Within r²SCAN, KO2 [Immm] (remark: the magnetic order is undecided) is found to have a maximum magnetic moment on an individual atom of 0.32 μ_B, a magnetization of 0.23 T and a FM stabilisation energy against the most favourable competing order of 3 meV per magnetic atom.
Co2Mn3O8 [Pmn2_1, orthorhombic] was studied in HSE06, where its maximum magnetic moment on an individual atom equals 2.59 μ_B, its magnetization equals 0.27 T and its FM stabilisation energy against the most favourable competing order equals -49 meV per magnetic atom.
Within r²SCAN, Fe3Rh2Ga3 [R3m, rhombohedral] (remark: the magnetic order is undecided) is found to have a maximum magnetic moment on an individual atom of 3.10 μ_B, a magnetization of 0.00 T, an absolute spin polarisation at the Fermi level of 0.00 % and a FM stabilisation energy against the most favourable competing order of -1 meV per magnetic atom.
Within r2SCAN+U, CaCoP2O7 [P-1] is found to have a maximum magnetic moment on an individual atom of 2.64 μ_B, a magnetization of 0.00 T and a FM stabilisation energy against the most favourable competing order of -1.6 meV per magnetic atom.
Within r2SCAN+rVV10, TiVMoSe5 [Pmn2_1, orthorhombic] is found to have a maximum magnetic moment on an individual atom of 1.74 μ_B, a magnetization of 0.00 T, an absolute spin polarisation at the Fermi level of 0.00 % and a FM stabilisation energy against the most favourable competing order of -37 meV per magnetic atom.
Mn3Co4Ge [R-3m, rhombohedral] was studied in r²SCAN, where its maximum magnetic moment on an individual atom equals 3.12 μ_B, its magnetization equals 1.65 T, its absolute spin polarisation at the Fermi level equals 96 % and its FM stabilisation energy against the most favourable competing order equals 13 meV per magnetic atom.
Ba3Ir2O9 [R-3m] was studied in r²SCAN, where its maximum magnetic moment on an individual atom equals 0.92 μ_B, its magnetization equals 0.00 T and its FM stabilisation energy against the most favourable competing order equals -139 meV per magnetic atom.
Sc6Pd7Al16 [Fm-3m, cubic] was studied in r²SCAN (remark: the magnetic order is undecided), where its maximum magnetic moment on an individual atom equals 0.28 μ_B, its magnetization equals 0.08 T, its absolute spin polarisation at the Fermi level equals 12 % and its FM stabilisation energy against the most favourable competing order equals 0.0 meV per magnetic atom.
Within r²SCAN, LiMnCrS3 [R3c] is found to have a maximum magnetic moment on an individual atom of 4.17 μ_B, a magnetization of 0.37 T and a FM stabilisation energy against the most favourable competing order of -54 meV per magnetic atom.
Cr5B4 [P4_2/mmc, tetragonal] was studied in r²SCAN (remark: the magnetic order is undecided), where its maximum magnetic moment on an individual atom equals 1.77 μ_B, its magnetization equals 0.11 T, its absolute spin polarisation at the Fermi level equals 15 % and its FM stabilisation energy against the most favourable competing order equals -32 meV per magnetic atom.
Within r²SCAN, Fe12SiB5 [Immm] is found to have a maximum magnetic moment on an individual atom of 2.63 μ_B, a magnetization of 1.82 T, an absolute spin polarisation at the Fermi level of 44 % and a FM stabilisation energy against the most favourable competing order of 85 meV per magnetic atom.
Within r²SCAN, Magnéli phase Ti9O17 (remark: the magnetic order is undecided) is found to have a maximum magnetic moment on an individual atom of 0.29 μ_B, a magnetization of 0.04 T, an absolute spin polarisation at the Fermi level of 83 % and a FM stabilisation energy against the most favourable competing order of -2 meV per magnetic atom.
BaPbFeNbO6 [Aem2, orthorhombic] was studied in r2SCAN+U, where its maximum magnetic moment on an individual atom equals 3.94 μ_B, its magnetization equals 0.00 T and its FM stabilisation energy against the most favourable competing order equals -16 meV per magnetic atom.
Within r2SCAN+rVV10, TiGeNbTe4 [P1, triclinic] is found to have a maximum magnetic moment on an individual atom of 0.26 μ_B, a magnetization of 0.00 T and a FM stabilisation energy against the most favourable competing order of -8 meV per magnetic atom.
Within r²SCAN, La4IrO7 [C2/m, monoclinic] (remark: the magnetic order is undecided) is found to have a maximum magnetic moment on an individual atom of 0.17 μ_B, a magnetization of 0.02 T, an absolute spin polarisation at the Fermi level of 26 % and a FM stabilisation energy against the most favourable competing order of 0.0 meV per magnetic atom.
Within r2SCAN+U, CaFeF5 [P2_1/c, monoclinic] is found to have a maximum magnetic moment on an individual atom of 4.03 μ_B, a magnetization of 0.00 T and a FM stabilisation energy against the most favourable competing order of -36 meV per magnetic atom.
MoOF3 [Imm2] was studied in r2SCAN+U+rVV10, where its maximum magnetic moment on an individual atom equals 0.43 μ_B, its magnetization equals 0.00 T and its FM stabilisation energy against the most favourable competing order equals -13 meV per magnetic atom.
FePd4 [I4/m, tetragonal] was studied in r²SCAN, where its maximum magnetic moment on an individual atom equals 3.56 μ_B, its magnetization equals 0.74 T, its absolute spin polarisation at the Fermi level equals 75 % and its FM stabilisation energy against the most favourable competing order equals 15 meV per magnetic atom.
Ba4FeNbO8 [Cmmm, orthorhombic] was studied in HSE06, where its maximum magnetic moment on an individual atom equals 4.02 μ_B, its magnetization equals 0.00 T and its FM stabilisation energy against the most favourable competing order equals -10 meV per magnetic atom.
Within r2SCAN+U, Th2NpO6 [P-3m1] (remark: the magnetic order is undecided) is found to have a maximum magnetic moment on an individual atom of 2.68 μ_B, a magnetization of 0.27 T and a FM stabilisation energy against the most favourable competing order of 0.0 meV per magnetic atom.
Within r2SCAN+rVV10, LaVS4 [P1, triclinic] (remark: the magnetic order is undecided) is found to have a maximum magnetic moment on an individual atom of 1.55 μ_B, a magnetization of 0.02 T and an absolute spin polarisation at the Fermi level of 6 %.
Ti2Nb3C [I4/mmm, tetragonal] was studied in r²SCAN, where its maximum magnetic moment on an individual atom equals 0.84 μ_B, its magnetization equals 0.00 T, its absolute spin polarisation at the Fermi level equals 0.00 % and its FM stabilisation energy against the most favourable competing order equals -12 meV per magnetic atom.
Cu2MnTiO6 [P2/m, monoclinic] was studied in r2SCAN+U (remark: the magnetic order is undecided), where its maximum magnetic moment on an individual atom equals 2.64 μ_B, its magnetization equals 0.11 T and its FM stabilisation energy against the most favourable competing order equals -41 meV per magnetic atom.
Within r²SCAN, GdSc15O24 [C2, monoclinic] (remark: the magnetic order is undecided) is found to have a maximum magnetic moment on an individual atom of 6.81 μ_B, a magnetization of 0.17 T and a FM stabilisation energy against the most favourable competing order of 0.0 meV per magnetic atom.
Sr4MgV3O13 [P-1] was studied in r2SCAN+U, where its maximum magnetic moment on an individual atom equals 0.80 μ_B, its magnetization equals 0.00 T and its FM stabilisation energy against the most favourable competing order equals -2 meV per magnetic atom.
Within r2SCAN+U+rVV10, CrC3O6 [Pnnn, orthorhombic] is found to have a maximum magnetic moment on an individual atom of 2.46 μ_B, a magnetization of 0.00 T and a FM stabilisation energy against the most favourable competing order of -9 meV per magnetic atom.
Sc2CN [R-3m, rhombohedral] was studied in r²SCAN (remark: the magnetic order is undecided), where its maximum magnetic moment on an individual atom equals 0.23 μ_B, its magnetization equals 0.08 T, its absolute spin polarisation at the Fermi level equals 0.00 % and its FM stabilisation energy against the most favourable competing order equals 2 meV per magnetic atom.
Ti2VO4 [Imma, orthorhombic] was studied in r²SCAN, where its maximum magnetic moment on an individual atom equals 2.01 μ_B, its magnetization equals 0.15 T and its absolute spin polarisation at the Fermi level equals 100 %.
TiVN2 [P4/nmm, tetragonal] was studied in r²SCAN, where its maximum magnetic moment on an individual atom equals 1.34 μ_B, its magnetization equals 0.00 T, its absolute spin polarisation at the Fermi level equals 0.00 % and its FM stabilisation energy against the most favourable competing order equals -152.9 meV per magnetic atom.
Within r²SCAN, GdNi2O4 [Fd-3m, cubic] is found to have a maximum magnetic moment on an individual atom of 6.81 μ_B, a magnetization of 1.43 T, an absolute spin polarisation at the Fermi level of 100 % and a FM stabilisation energy against the most favourable competing order of 10 meV per magnetic atom.
Within r2SCAN+U, Ag2MnV2O7 [P-42_1m, tetragonal] is found to have a maximum magnetic moment on an individual atom of 4.00 μ_B, a magnetization of 0.00 T and a FM stabilisation energy against the most favourable competing order of -1 meV per magnetic atom.
Within HSE06, Fe3GaO6 [P-1, triclinic] is found to have a maximum magnetic moment on an individual atom of 4.00 μ_B, a magnetization of 0.00 T and a FM stabilisation energy against the most favourable competing order of -168 meV per magnetic atom.